DFT (r2SCAN) gives monoclinic In4Al2N5As (space group Cm, no. 8) a unit cell volume of 368.2 Å³, a number of atoms in the cell of 24 and a volume per atom of 15.34 Å³.

PET-OMat-S (machine-learned potential) predicts that monoclinic InAu5 (space group P2/m, no. 10) (remark: doubtful) has a unit-cell volume (6 atoms) of 111.4 Å³.

PET-MAD-S 1.6 (machine-learned potential) gives orthorhombic NiCo2Si6 (space group Immm, no. 71) a cell volume V of 226.2 Å³ and a number of formula units Z of 2.

DFT (PBEsol) gives trigonal B3As2Sb (space group P3m1, no. 156) a cell volume (Z = 1) of 90.39 Å³.

DFT (r2SCAN) gives Ca2HgNP (space group P4/mmm) a unit cell volume (5 atoms) of 99.41 Å³.

MS-B86bl predicts that tetragonal Mn4BC (space group I422, no. 97) has a unit cell volume of 100.7 Å³ and a number of formula units Z of 2.

rVV10 predicts that monoclinic Sn2HfSe5Te (space group Cm, no. 8) has a volume of the conventional unit cell (Z = 2) of 505.8 Å³ and a volume per atom of 28.10 Å³.

DFT (PBEsol) predicts that orthorhombic SnInO3Br (space group Pmmm, no. 47) has a volume of the conventional unit cell of 94.88 Å³ and a number of formula units Z of 1.